First-principles data

cubic HfAl₇ (Fm-3m, No. 225) was studied in r2SCAN+SOC, where its unit cell volume equals 532.1 Å³, its number of formula units Z equals 4 and its volume per atom equals 16.63 Å³.
Within r²SCAN, tetragonal ordered CdS₀.₂Se₀.₈ (I-4m2, No. 119) is found to have a unit cell volume (20 atoms) of 562.5 Å³ and a volume per atom of 28.12 Å³.
Within PBEsol, NbZnNO (P4/nmm) is found to have a unit cell volume of 85.36 Å³ and a number of atoms in the cell of 8.
ZrW2O8 (P-3m1) was studied in optB86b-vdW, where its unit cell volume equals 177.6 Å³, its number of atoms in the cell equals 11 and its volume per atom equals 16.15 Å³.
Within r²SCAN, Ag(OH)F (Cc) is found to have a unit cell volume of 184.5 Å³ and a number of atoms in the cell of 16.
Within PET-OMat-S (machine-learned potential), hexagonal AlMoN₂ (P6₃/mmc, No. 194) is found to have a unit cell volume (8 atoms) of 75.72 Å³ and a volume per atom of 9.465 Å³.
Within PET-OMAD-S (machine-learned potential), monoclinic Pd₃Au₂Ga₂ (C2/m, No. 12) is found to have a unit cell volume of 217.8 Å³ and a number of atoms in the cell of 14.
Within PBEsol, tetragonal ordered ZnSn₀.₅Ge₀.₅P₂ (I-4, No. 82) is found to have a unit cell volume (16 atoms) of 335.8 Å³ and a volume per atom of 20.99 Å³.
Y2OS2 (Ibam) was studied in mBEEF, where its unit cell volume equals 392.0 Å³ and its number of formula units Z equals 4.
Within PET-MAD-S 1.6 (machine-learned potential), RbWAs2F (P4/mmm) is found to have a unit cell volume of 107.2 Å³ and a number of atoms in the cell of 5.
Within r²SCAN, orthorhombic LaTiN₂ (Pmmn, No. 59) is found to have a unit cell volume (Z = 2) of 111.9 Å³ and a volume per atom of 13.99 Å³.
cubic diamond (carbon) was studied in AM05, where its unit cell volume (8 atoms) equals 45.24 Å³ and its volume per atom equals 5.655 Å³.